| Formula | Theory | Remark | CBO (top layer relative to the bottom layer) [eV] |
|---|---|---|---|
| PtSTe/WSe2 vdW heterojunction | r2SCAN+rVV10 with HSE06 band edges | - | -0.240 |
| ZrS2/SnSe2 vdW heterojunction | r2SCAN+rVV10 with HSE06 band edges | - | 0.073 |
| Mo0.5W0.5Te2 on In2Se3-tet | r2SCAN+rVV10 with HSE06 band edges | - | 0.326 |
| PtSeTe/ZrS2 vdW heterojunction | r2SCAN+rVV10 with HSE06 band edges | unreliable, as it has next to no gap | 1.03 |